When NiGeO₃ (R3̄) (absolute temperature 300 K) is calculated with r²SCAN+U, the κL ∥ a (within one 100 nm grain) is 10 W m-1 K-1, the κL along b in a single 100 nm grain is 10 W m-1 K-1 and the c-axis κph within one 100 nm crystallite is 8.7 W m-1 K-1.
We ran DFT-r2SCAN on RbCr3S5 (C2/m) (at 600 K) and found that its κL ∥ a (within one 100 nm grain) is 1.1 W m-1 K-1, its κL along b in a single 100 nm grain is 4.4 W m-1 K-1 and its c-axis κph within one 100 nm crystallite is 1.7 W m-1 K-1.
We ran DFT-r2SCAN on gadolinium copper oxide (GdCu₂O₄) (C2/c) (absolute temperature 600 K) and found that its κL ∥ a (within one 100 nm grain) is 4.4 W m-1 K-1, its κL along b in a single 100 nm grain is 5.2 W m-1 K-1 and its c-axis κph within one 100 nm crystallite is 4.4 W m-1 K-1.
When K₂CdCr₂O₈·2H₂O (P1̄) (absolute temperature 300 K) is calculated with DFT-r2SCAN, the κL ∥ a (within one 100 nm grain) is 1.3 W m-1 K-1, the κL along b in a single 100 nm grain is 1.4 W m-1 K-1 and the c-axis κph within one 100 nm crystallite is 1.2 W m-1 K-1.
When Ba₃InCl₃F₆ (P6₃/m) (absolute temperature 300 K) is calculated with DFT-r2SCAN, the κL ∥ a (within one 100 nm grain) is 0.77 W m-1 K-1, the κL along b in a single 100 nm grain is 0.77 W m-1 K-1 and the c-axis κph within one 100 nm crystallite is 1.5 W m-1 K-1.
When Ag₂MnGeTe₄ (I4̄2m) (absolute temperature 300 K) is calculated with r²SCAN+rVV10, the κL ∥ a (within one 100 nm grain) is 0.80 W m-1 K-1, the κL along b in a single 100 nm grain is 0.80 W m-1 K-1 and the c-axis κph within one 100 nm crystallite is 0.55 W m-1 K-1.
We ran r²SCAN+rVV10 on RbHoSe2 (R-3m) (at 600 K) and found that its κL ∥ a (within one 100 nm grain) is 1.6 W m-1 K-1, its κL along b in a single 100 nm grain is 1.6 W m-1 K-1 and its c-axis κph within one 100 nm crystallite is 0.89 W m-1 K-1.
When saltonseaite (K₃NaMnCl₆) (absolute temperature 300 K) is calculated with r²SCAN+U+rVV10, the κL ∥ a (within one 100 nm grain) is 0.72 W m-1 K-1, the κL along b in a single 100 nm grain is 0.72 W m-1 K-1 and the c-axis κph within one 100 nm crystallite is 0.89 W m-1 K-1.
When indium rhodium fluoride (InRhF₆) (R3̄) (absolute temperature 600 K) is calculated with DFT-r2SCAN, the κL ∥ a (within one 100 nm grain) is 2.8 W m-1 K-1, the κL along b in a single 100 nm grain is 2.8 W m-1 K-1 and the c-axis κph within one 100 nm crystallite is 4.1 W m-1 K-1.
When strontium scandium aluminum oxide (Sr₂ScAlO₅) (Cmc2₁) (absolute temperature 600 K) is calculated with DFT-r2SCAN, the κL ∥ a (within one 100 nm grain) is 4.1 W m-1 K-1, the κL along b in a single 100 nm grain is 1.5 W m-1 K-1 and the c-axis κph within one 100 nm crystallite is 1.5 W m-1 K-1.
When Cu₃TaTeSe₂S (Cm) (absolute temperature 300 K) is calculated with DFT-r2SCAN, the κL ∥ a (within one 100 nm grain) is 2.3 W m-1 K-1, the κL along b in a single 100 nm grain is 2.4 W m-1 K-1 and the c-axis κph within one 100 nm crystallite is 2.4 W m-1 K-1.
When Ba₂Sr₂Y₂Cu₆O₁₃ (Fmm2) (absolute temperature 300 K) is calculated with DFT-r2SCAN, the κL ∥ a (within one 100 nm grain) is 2.4 W m-1 K-1, the κL along b in a single 100 nm grain is 2.3 W m-1 K-1 and the c-axis κph within one 100 nm crystallite is 0.90 W m-1 K-1.
When BaZnP₂O₇ (P1̄) (absolute temperature 300 K) is calculated with DFT-r2SCAN, the κL ∥ a (within one 100 nm grain) is 1.8 W m-1 K-1, the κL along b in a single 100 nm grain is 0.87 W m-1 K-1 and the c-axis κph within one 100 nm crystallite is 1.4 W m-1 K-1.
We ran DFT-r2SCAN on cobalt gallium vanadium selenide (CoGaV₃Se₈) (R3m) (absolute temperature 600 K) and found that its κL ∥ a (within one 100 nm grain) is 2.0 W m-1 K-1, its κL along b in a single 100 nm grain is 2.0 W m-1 K-1 and its c-axis κph within one 100 nm crystallite is 1.4 W m-1 K-1.
We ran DFT-r2SCAN on KVO₂(SO₄) (P2₁2₁2₁) (absolute temperature 300 K) and found that its κL along b in a single 100 nm grain is 0.76 W m-1 K-1 and its c-axis κph within one 100 nm crystallite is 0.79 W m-1 K-1.
We ran DFT-r2SCAN on BaGeB₂S₆ (P1) (absolute temperature 300 K) and found that its κL ∥ a (within one 100 nm grain) is 2.3 W m-1 K-1, its κL along b in a single 100 nm grain is 1.9 W m-1 K-1 and its c-axis κph within one 100 nm crystallite is 1.8 W m-1 K-1.
We ran r²SCAN+rVV10 on bismuth gallium aluminum selenide (BiGaAlSe₄) (P4/nnc) (absolute temperature 600 K) and found that its κL ∥ a (within one 100 nm grain) is 0.81 W m-1 K-1, its κL along b in a single 100 nm grain is 0.81 W m-1 K-1 and its c-axis κph within one 100 nm crystallite is 1.6 W m-1 K-1.
When magnesium gallium telluride (Mg₂Ga₂Te₅) (P3̄m1) (absolute temperature 300 K) is calculated with r²SCAN+rVV10, the κL ∥ a (within one 100 nm grain) is 2.7 W m-1 K-1, the κL along b in a single 100 nm grain is 2.7 W m-1 K-1 and the c-axis κph within one 100 nm crystallite is 0.42 W m-1 K-1.
We ran r²SCAN+rVV10 on Hf₂Se₃S (Pmn2₁) (absolute temperature 300 K) and found that its κL ∥ a (within one 100 nm grain) is 6.1 W m-1 K-1, its κL along b in a single 100 nm grain is 5.3 W m-1 K-1 and its c-axis κph within one 100 nm crystallite is 0.75 W m-1 K-1.
When strontium calcium selenide (SrCa₅Se₆) (C2/m) (absolute temperature 300 K) is calculated with r²SCAN+rVV10, the κL ∥ a (within one 100 nm grain) is 5.6 W m-1 K-1, the κL along b in a single 100 nm grain is 5.0 W m-1 K-1 and the c-axis κph within one 100 nm crystallite is 5.7 W m-1 K-1.
When zinc iron fluoride (ZnFe₂F₆) (P4₂/mnm) (absolute temperature 300 K) is calculated with r²SCAN+U, the κL ∥ a (within one 100 nm grain) is 5.0 W m-1 K-1, the κL along b in a single 100 nm grain is 5.0 W m-1 K-1 and the c-axis κph within one 100 nm crystallite is 6.1 W m-1 K-1.
We ran DFT-r2SCAN on Zr₃Ni₄Bi₄ intermetallic (I4̄2m) (absolute temperature 300 K) and found that its κL ∥ a (within one 100 nm grain) is 3.4 W m-1 K-1, its κL along b in a single 100 nm grain is 3.4 W m-1 K-1 and its c-axis κph within one 100 nm crystallite is 3.2 W m-1 K-1.
When PrZnSbO (P4/nmm) (absolute temperature 600 K) is calculated with DFT-r2SCAN, the κL ∥ a (within one 100 nm grain) is 1.9 W m-1 K-1, the κL along b in a single 100 nm grain is 1.9 W m-1 K-1 and the c-axis κph within one 100 nm crystallite is 0.65 W m-1 K-1.
We ran DFT-r2SCAN on copper titanium selenide (Cu₄TiSe₄) (I4̄2m) (absolute temperature 300 K) and found that its κL ∥ a (within one 100 nm grain) is 1.7 W m-1 K-1, its κL along b in a single 100 nm grain is 1.7 W m-1 K-1 and its c-axis κph within one 100 nm crystallite is 1.3 W m-1 K-1.
When barium magnesium manganese sulfide (BaMgMnS₃) (Cmcm) (absolute temperature 300 K) is calculated with DFT-r2SCAN, the κL ∥ a (within one 100 nm grain) is 1.7 W m-1 K-1, the κL along b in a single 100 nm grain is 1.0 W m-1 K-1 and the c-axis κph within one 100 nm crystallite is 1.1 W m-1 K-1.
When zinc manganese indium sulfide (ZnMnIn₄S₈) (Cm) (absolute temperature 300 K) is calculated with r²SCAN+rVV10, the κL ∥ a (within one 100 nm grain) is 0.70 W m-1 K-1, the κL along b in a single 100 nm grain is 4.5 W m-1 K-1 and the c-axis κph within one 100 nm crystallite is 3.9 W m-1 K-1.
We ran r²SCAN+U on zinc cobalt palladium oxide (ZnCoPdO₄) (Imma) (absolute temperature 600 K) and found that its κL ∥ a (within one 100 nm grain) is 5.2 W m-1 K-1, its κL along b in a single 100 nm grain is 7.8 W m-1 K-1 and its c-axis κph within one 100 nm crystallite is 5.1 W m-1 K-1.
When Cs₃GdSb₂O₆ (P3̄m1) (absolute temperature 300 K) is calculated with DFT-r2SCAN, the κL ∥ a (within one 100 nm grain) is 1.9 W m-1 K-1, the κL along b in a single 100 nm grain is 1.9 W m-1 K-1 and the c-axis κph within one 100 nm crystallite is 0.78 W m-1 K-1.
We ran r²SCAN+rVV10 on thallium mercury oxide (TlHgO) (C2/m) (absolute temperature 300 K) and found that its κL ∥ a (within one 100 nm grain) is 2.1 W m-1 K-1, its κL along b in a single 100 nm grain is 1.1 W m-1 K-1 and its c-axis κph within one 100 nm crystallite is 1.5 W m-1 K-1.
We ran r²SCAN+U on CoTa2O6 (P42/mnm) (at 600 K) and found that its κL ∥ a (within one 100 nm grain) is 2.9 W m-1 K-1, its κL along b in a single 100 nm grain is 2.9 W m-1 K-1 and its c-axis κph within one 100 nm crystallite is 2.6 W m-1 K-1.
When calcium tantalum tungsten nitride (Ca₂TaWN₅) (Cmc2₁) (absolute temperature 300 K) is calculated with DFT-r2SCAN, the κL ∥ a (within one 100 nm grain) is 6.9 W m-1 K-1, the κL along b in a single 100 nm grain is 1.4 W m-1 K-1 and the c-axis κph within one 100 nm crystallite is 1.6 W m-1 K-1.
When potassium lithium aluminum phosphide (K₂LiAlP₂) (Ibam) (absolute temperature 300 K) is calculated with DFT-r2SCAN, the κL ∥ a (within one 100 nm grain) is 3.1 W m-1 K-1, the κL along b in a single 100 nm grain is 1.4 W m-1 K-1 and the c-axis κph within one 100 nm crystallite is 4.4 W m-1 K-1.